Crystal; Symmetry; Case; measured; Functional; Result
NbFeAl; P-62m, hexagonal; -; -; r²SCAN; "plasma frequency 1.84 eV; root-mean-square Fermi velocity 2.43 ×10⁵ m/s; resistivity–mean free path product (ρλ) 37.8 ×10⁻¹⁶ Ω m²; minimum plasma energy ħω_p 0.91 eV; largest principal value of ωp 2.92 eV; ρλ product along the best axis 15.5 ×10⁻¹⁶ Ω m²"
Fe2Pt3Pd7; C2/m; +3.6% shear strain between [010] and [100]; -; HSE12s; calculated E_gap 0.00 eV
SrCuBiAs; P4/nmm, tetragonal; -; -; r2SCAN+rVV10; formation enthalpy -0.62 eV per atom
Mg2ZnN2; I4/mmm, tetragonal; -; -; r²SCAN; cell volume per atom 11.9 Å^3/atom
K2PtCl6; P4/mnc, tetragonal; -; K2PtCl6 (Fm-3m): refractive index = 1.825 (at 589 nm); PBEsol; "mean high-frequency relative permittivity 3.453; n∞ (orientational average) 1.858"
Rn; Im-3m; at 1.5 GPa; -; HSE06+D3; "lattice constant a 4.825 Å; ρ 6.564 g/cm^3; average distance from each atom to its closest neighbor 4.179 Å; shortest center-to-vertex distance in the Rn coordination polyhedron 4.179 Å; longest center-to-vertex distance in the Rn coordination polyhedron 4.179 Å; ΔV/V -26.93 %"
CePuO5; C2/c, monoclinic; -; -; r2SCAN+U; magnetic polarization J 0.21 T
TiPd4Al3; R-3m, rhombohedral; -; -; r²SCAN; "spectral extent of optical hyperbolicity 0.00 eV; average interband dielectric loss factor ε″ over the 800–2500 nm band 39"